Simulation summary

formula & theory & isotropic shear modulus [GPa] & isotropic Young's modulus [GPa] & isotropic Poisson's ratio & elastic constant C11 [GPa] & elastic constant C12 [GPa] & elastic constant C13 [GPa] \\
\hline
hashemite (barium chromate(VI)) & optB86b-vdW & 14.4 & 39.7 & 0.380 & 92.8 & 49.8 & 38.4 \\